Simulation summary

| Compound | Space group | System | Functional | Result |
|---|---|---|---|---|
| Be₇P₂Se₄ | P6₃/mmc, #194 | - | r2SCAN+rVV10 | calculated Kane energy at the minimum direct band gap 0.08 eV |
| ZnSb₂Br₂ | R3̄m, #166 | - | r²SCAN | calculated Kane energy at the minimum direct band gap 1.11 eV; calculated optical absorption edge minus bandgap 1.00 eV |
| B₂S₃ (boron sulfide) | P1, #1 | - | r²SCAN | calculated Kane energy at the minimum direct band gap 1.20 eV |
| B4P4N4Se3 | C2/m | - | r²SCAN | calculated Kane energy at the minimum direct band gap 0.01 eV |
| NaInTe₂ | I4/mcm, #140 | - | r2SCAN+rVV10 | calculated Kane energy at the minimum direct band gap 0.00 eV; calculated optical absorption edge minus bandgap 0.99 eV |
| Tl₂PtCl₆ (thallium hexachloroplatinate) | Fm3̄m, #225 | gap: HSE06, wavelength: 589, thickness: 500 | r2SCAN+rVV10 | calculated Kane energy at the minimum direct band gap 0.00 eV |
| BaCa₃TiN₄ | I4₁/a, #88 | - | r²SCAN | calculated Kane energy at the minimum direct band gap 0.19 eV |
| trigonal GST124 | - | - | r2SCAN+D4 | calculated Kane energy at the minimum direct band gap 5.88 eV; calculated optical absorption edge minus bandgap 0.12 eV |
| BaSe₂ (barium diselenide) | C2/c, #15 | - | r2SCAN+rVV10 | calculated Kane energy at the minimum direct band gap 0.00 eV |
| Be₃AsP | I2₁2₁2₁, #24 | - | r2SCAN+rVV10 | calculated Kane energy at the minimum direct band gap 0.04 eV |
| ZnSe₆ | C2, #5 | gap: HSE06, wavelength: 589, thickness: 500 | r2SCAN+rVV10 | calculated Kane energy at the minimum direct band gap 1.18 eV |
| LiSr4B3N6 | Im-3m | - | r²SCAN | calculated Kane energy at the minimum direct band gap 0.00 eV |
| NaNbTe2 | P63/mmc | gap: HSE06, wavelength: 1064, thickness: 500 | r2SCAN+rVV10 | calculated Kane energy at the minimum direct band gap 1.83 eV |
| BeSn₂OF₄ | P1̄, #2 | - | r2SCAN+rVV10 | calculated Kane energy at the minimum direct band gap 0.96 eV |
| KSr₃SnSb | Pmc2₁, #26 | gap: G0W0, wavelength: 1064, thickness: 500 | r2SCAN+rVV10 | calculated Kane energy at the minimum direct band gap 0.14 eV |
| In3PO4 | P1 | - | r²SCAN | calculated Kane energy at the minimum direct band gap 3.74 eV |
| Hg3ZrSe2Br6 | C2/c | - | r2SCAN+rVV10 | calculated Kane energy at the minimum direct band gap 0.17 eV |
| InAlSb₂ | P4̄m2, #115 | gap: HSE06, wavelength: 589, thickness: 500 | r2SCAN+rVV10 | calculated Kane energy at the minimum direct band gap 11.00 eV |
| AgPb2BS4 | I-42m | gap: HSE06, wavelength: 589, thickness: 500 | r2SCAN+rVV10 | calculated Kane energy at the minimum direct band gap 0.00 eV |
| RbInClF₃ | Cmcm, #63 | - | r²SCAN | calculated Kane energy at the minimum direct band gap 0.20 eV |
| Rb₂Se₂ | P6̄2m, #189 | - | r2SCAN+rVV10 | calculated Kane energy at the minimum direct band gap 0.09 eV |